DFT results

Dy-Mo-Fe compound DyMo4Fe8 in I4/mmm / r²SCAN (remark: 4f moments left out) / net moment: 17.90 μB/formula unit
Sr3MnN3 in P63/m / LDA (remark: another spin order may be lower) / net moment: 1.21 μB/formula unit
niobium rhenium sulfide NbReS4 in P-6m2 / LDA (VWN) / net moment: 0.00 μB/formula unit
osmium tin arsenide OsSn4As4 in P1 / r²SCAN / net moment: 0.00 μB/formula unit
cubic SrRuO3 in Pm-3m / PBE / net moment: 2.02 μB/formula unit
Hf-Ni-Cu-Ga compound Hf3Ni2CuGa3 in P-62m / r²SCAN / net moment: 0.00 μB/formula unit
cesium sodium chromium fluoride Cs2NaCrF6 in Fm-3m / PBEsol / net moment: 3.0 μB/formula unit
lanthanum nickel bromide La6NiBr10 in P-1 / r2SCAN+rVV10 / net moment: 0.00 μB/formula unit
Eu-Ag-Bi compound EuAgBi in P6_3/mmc / PBE / net moment: 7.02 μB/formula unit
yttrium gallium sulfide Y9Ga5S21 in R3 / HSE06 / net moment: 0.00 μB/formula unit
Au2 S2 Se1 Sn1 in Cmc2_1 / HSE06+D3 / net moment: 0.00 μB/formula unit
V-Mn-Ir compound V3MnIr6 in P2_1/m / r²SCAN / net moment: 0.00 μB/formula unit
Fe9SnSi2 in Immm / r²SCAN (remark: another spin order may be lower) / net moment: 21.23 μB/formula unit
Ti-Co compound Ti3Co5 in P4/mmm / vdW-DF-cx (remark: another spin order may be lower) / net moment: 4.85 μB/formula unit
InAlO3 in P63/mmc / r2SCAN+rVV10 / net moment: 0.00 μB/formula unit
potassium sodium indium telluride KNaIn2Te4 in I422 / r2SCAN+rVV10 / net moment: 0.00 μB/formula unit
CsCl-type MnPd / r²SCAN (remark: not the ground state) / net moment: 4.54 μB/formula unit
potassium copper zirconium selenide KCuZrSe3 in Cmcm / HSE06 / net moment: 0.00 μB/formula unit
barium cobalt tantalum selenide Ba2CoTaSe6 in C2/m / r2SCAN+rVV10 / net moment: 0.00 μB/formula unit
bismuth iron oxide Bi3FeO6 in Cmc2_1 / r2SCAN+U / net moment: 0.00 μB/formula unit
Ge1 O4 Tl4 in I-4 / r²SCAN / net moment: 0.00 μB/formula unit
magnesium chromium oxide MgCr5O8 in F-43m / LDA (remark: another spin order may be lower) / net moment: 15.56 μB/formula unit
L12 Pt3Fe / PBE (remark: not the ground state) / net moment: 4.37 μB/formula unit
YBO3 in R-3c / r2SCAN+U / net moment: 0.00 μB/formula unit